Computed values

We ran r2SCAN on rhombohedral Sr₃Rh₂O₆ (#167) and found that its compression modulus is 126 GPa.

When monoclinic ScZr₃P₄ (#13) is calculated with r2SCAN, the average volume of scandium atoms by Bader partitioning is 10.4 Å3, the average volume of zirconium atoms by Bader partitioning is 13.6 Å3 and the average volume of phosphorus atoms by Bader partitioning is 24.3 Å3.

When monoclinic C₇H₈N₂OS (#14) is calculated with r²SCAN+rVV10, the energy above the hull (EAH) is 225 meV atom⁻¹, the E_coh is 4.76 eV atom⁻¹ and the crystal density is 1.50 g/cm³.

We ran r2SCAN on Ni6RhPt3 (P21/m) and found that its Ni 3d orbital occupancy per atom is 8.7, its barycentre of the filled part of the Ni 3d band referenced to the Fermi energy is -2.16 eV, its Rh 4d orbital occupancy per atom is 8.3, its barycentre of the filled part of the Rh 4d band referenced to the Fermi energy is -3.05 eV, its Pt 5d orbital occupancy per atom is 9.0 and its barycentre of the filled part of the Pt 5d band referenced to the Fermi energy is -3.80 eV.

When tetragonal Ti₁₂PdZn₃ (#123) is calculated with r2SCAN, the Ti 3d orbital occupancy per atom is 3.0, the barycentre of the filled part of the Ti 3d band referenced to the Fermi energy is -1.17 eV, the Pd 4d orbital occupancy per atom is 9.2, the barycentre of the filled part of the Pd 4d band referenced to the Fermi energy is -3.66 eV, the Zn 3d orbital occupancy per atom is 9.9 and the barycentre of the filled part of the Zn 3d band referenced to the Fermi energy is -6.94 eV.

When hexagonal Y₃Rh₂ZnIn₃ (#189) is calculated with PBEsol+DMFT, the maximum PM-phase persistent d-shell moment is 0.039 μB, the max. instantaneous d moment is 1.171 μB and the quasiparticle mass enhancement is 1.026.

We ran HSE06 on hexagonal Sr₂MgGeTe (#194) and found that its theoretical direct gap Eg^dir is 1.30 eV and its theoretical electronic band gap Eg with SOC included is 0.73 eV.

We ran r2SCAN on triclinic Pb₂VO₂F₅ (#2) and found that its one-dimensional rms displacement of Pb atoms at 0 K is 0.037 Å, its one-dimensional rms displacement of V atoms at 0 K is 0.043 Å, its one-dimensional rms displacement of O atoms at 0 K is 0.069 Å and its one-dimensional rms displacement of F atoms at 0 K is 0.068 Å.

We ran r²SCAN+rVV10 on C9H14N4NiS4 (P-1) and found that its nickel electric field gradient (Vzz) is -14.2 ×10²¹ V/m², its ηQ(Ni) is 0.03, its abs(CQ) for Ni is 55.5 MHz and its maximum nickel nuclear quadrupole resonance (NQR) frequency is 27.8 MHz.

We ran r2SCAN on Au_Ni (16-fold site) in cubic NbNi₅ (#216) (5% Au doping) and found that its a-axis length is 6.569 Å, its average of the 16 shortest interatomic distances from the doping site is 2.789 Å and its lattice volume change on a per-atom basis is 1.855 %.

When holes in orthorhombic Ca₃GeO (#62) is calculated with r²SCAN + SOC (remark: The undoped crystal's own electrons and holes change the coefficient by 10 μV/K or more up to 10¹⁸ per cm³ at 600 K and up to 10¹⁹ at 900 K, and the second set's often at heavier doping and lower temperature too. Those values hang on the gap, and on giving electrons and holes the same relaxation time. r2SCAN usually makes a gap too narrow. HSE06 gives these bands a gap of 0.65 eV), the 900 K Seebeck coefficient when doped to 1e+18 carriers per cubic centimeter is 86 μV/K, the 900 K Seebeck coefficient when doped to 1e+19 carriers per cubic centimeter is 287 μV/K, the 900 K Seebeck coefficient when doped to 1e+20 carriers per cubic centimeter is 185 μV/K and the 900 K Seebeck coefficient when doped to 1e+21 carriers per cubic centimeter is 75 μV/K.

We ran HSE06 on SrFe3O(PO4)3 (P21/m) and found that its largest sphere-integrated Fe moment magnitude is 4.07 μB and its largest sphere-integrated O moment magnitude is 0.13 μB.

When La5Ru (C2/m) is calculated with r2SCAN, the elastic tensor component C11 is 45.5 GPa, the elastic tensor component C12 is 16.2 GPa, the elastic tensor component C13 is 7.1 GPa, the elastic tensor component C22 is 77.8 GPa, the elastic tensor component C23 is 13.5 GPa and the elastic tensor component C33 is 35.6 GPa.

When monoclinic FeBrO₂ (#13) is calculated with r²SCAN+U (remark: has imaginary modes; without LO-TO splitting), the highest phonon wavenumber at q = 0 (without LO–TO splitting) is 566 cm-1.

When orthorhombic Y₃MgAgAu₂In₂ (#38) is calculated with r2SCAN, the density of states at the Fermi energy is 0.49 per eV per atom.

When orthorhombic Na₂FeN₂ (#72) is calculated with r2SCAN, the distance between the nearest iron and nitrogen atoms is 1.86 Å and the distance between the nearest sodium and nitrogen atoms is 2.40 Å.